First-principles data

At the LAK level, Ge2SiC (space group P3m1) shows a unit cell volume of 149.9 Å³, a number of atoms in the cell of 8 and a volume per atom of 18.73 Å³.

According to DFT (PBE), tetragonal ordered Zr₀.₅Hf₀.₅O₂ (space group P4/mmm, No. 123) has a unit cell volume of 66.14 Å³, a number of atoms in the cell of 6 and a volume per atom of 11.02 Å³.

According to r2SCAN+rVV10, monoclinic C₇H₁₁Cl₄N₂Sb (space group C2/c, No. 15) has a unit cell volume (100 atoms) of 1223 Å³.

According to PBE+D3(BJ), monoclinic AlInGa₄As₆ (space group Cm, No. 8) has a unit cell volume (24 atoms) of 573.6 Å³.